## orthorhombic lithium perchlorate (LiClO4) [Pnma, #62]
vdW-DF3-opt2 results
conventional cell volume (24 atoms): 281.3 Å³

## monoclinic Li9Cr2F15 [Cm, #8]
PBE0 results
volume of the conventional unit cell (Z = 2): 502.8 Å³

## BaLaTaVO6 [Pc]
r²SCAN+U results
conventional cell volume (20 atoms): 266.6 Å³
volume per atom: 13.33 Å³

## tetragonal K8Mg8IrBi7 [P4mm, #99]
r²SCAN+rVV10 results
cell volume (24 atoms): 767.5 Å³

## orthorhombic Ti3Nb2Ru3 [Cmmm, #65]
PET-MAD-S 1.6 (machine-learned potential) results
conventional cell volume: 249.2 Å³
number of formula units Z: 2

## rhombohedral AlNi [R-3m, #166]
DFT (PBEsol) results
unit-cell volume (hexagonal axes, 6 atoms): 73.22 Å³

## tetragonal Ba8SbAs3H4 [I4mm, #107]
DFT (PBEsol) results
conventional cell volume (Z = 2): 905.2 Å³

## K2CaCoF6 [P4/mmm]
r²SCAN+U results
unit-cell volume: 152.5 Å³
number of formula units Z: 1

## tetragonal Cs3Hg2F7 [I4/mmm, #139]
r2SCAN meta-GGA results
unit-cell volume: 504.0 Å³
number of formula units Z: 2

## hexagonal ScAsSe2Te2 [P-6m2, #187]
rev-vdW-DF2 results
unit cell volume (6 atoms): 160.3 Å³
volume per atom: 26.72 Å³

## Y4O5 [C2/m]
r2SCAN meta-GGA results
unit cell volume (126 atoms): 1932 Å³

## NbAu6Ga [P4/mmm]
BEEF-vdW results
unit cell volume (8 atoms): 147.7 Å³
volume per atom: 18.47 Å³

## tetragonal MgCo [P4/mmm, #123]
DFT-LDA results
unit cell volume: 26.18 Å³
number of atoms in the cell: 2

## monoclinic Bi2Sb2S3Te2Se [Cm, #8]
PBE+D3(BJ) results
volume of the unit cell: 540.4 Å³
number of atoms in the cell: 20
volume per atom: 27.02 Å³

## tetragonal Sc3Pd2Ag [P4/mmm, #123]
r2SCAN meta-GGA results
conventional cell volume: 111.2 Å³
number of atoms in the cell: 6

## hexagonal MnNiSi [P-62m, #189]
r2SCAN meta-GGA results
volume of the conventional unit cell (Z = 3): 108.8 Å³

## triclinic C8H5ClP4 [P-1, #2]
r²SCAN+D3(BJ) results
conventional cell volume: 494.5 Å³
number of formula units Z: 2
volume per atom: 13.74 Å³

## trigonal CuBeTe2 [P-3m1, #164]
optB86b-vdW results
unit cell volume (Z = 2): 191.4 Å³

## orthorhombic La4N2S3 [Pnnm, #58]
HSE06 hybrid DFT results
volume of the unit cell (18 atoms): 429.3 Å³
volume per atom: 23.85 Å³

## orthorhombic Mg2Cu2Al [Immm, #71]
r2SCAN meta-GGA results
unit cell volume (Z = 2): 161.9 Å³

## Co2RhPt2 [P4/m]
r2SCAN meta-GGA results
unit cell volume (Z = 2): 135.2 Å³

## hexagonal Ir3Rh [P6_3/mmc, #194]
DFT (PBEsol) results
unit cell volume (Z = 4): 223.0 Å³

## hexagonal ZrNi2Hg3 [P6/mmm, #191]
HSE06 hybrid DFT results
conventional cell volume (Z = 1): 110.2 Å³

## tetragonal NiCuAl2 [P4/mmm, #123]
DFT (PBEsol) results
unit-cell volume: 49.28 Å³
number of formula units Z: 1
volume per atom: 12.32 Å³

## orthorhombic Sc4CS3 [Cmmm, #65]
r2SCAN meta-GGA results
volume of the unit cell: 264.3 Å³
number of formula units Z: 2
volume per atom: 16.52 Å³

## cubic AlGa3Sb4 [P-43m, #215]
SevenNet-l3i5 (machine-learned potential) results
unit-cell volume: 237.6 Å³
number of formula units Z: 1

## MgTiN2 [R-3m]
MACE-MPA-0 (machine-learned potential) results
unit cell volume (hexagonal axes, Z = 3): 119.3 Å³
volume per atom: 9.941 Å³

## rhombohedral Sc3Co7Al2 [R-3m, #166]
r2SCAN meta-GGA results
conventional cell volume (hexagonal axes, Z = 3): 496.4 Å³

## Ta6Mo5Co [Immm]
HSE06 hybrid DFT results
volume of the unit cell: 387.2 Å³
number of formula units Z: 2

## orthorhombic Na2CaTa2Nb2O8 [Amm2, #38]
r2SCAN meta-GGA results
unit cell volume (30 atoms): 349.2 Å³

## trigonal MoReS3Se [P3m1, #156]
PBE+D3(BJ) results
cell volume V: 107.3 Å³
number of atoms in the cell: 6

## ZrGeO4 [Pmn21]
DFT (PBEsol) results
unit-cell volume (12 atoms): 132.9 Å³
volume per atom: 11.07 Å³